Meep, on r2SCAN run on Co5Al3 (P4/mmm) finished: photomask dense-line image contrast = 97.2 %, mask-induced best-focus difference between two pitches = 5.3 nm
Meep, on r2SCAN run on MnRuAl3 (I4mm) finished: photomask dense-line image contrast = 95.4 %, mask-induced best-focus difference between two pitches = 5.8 nm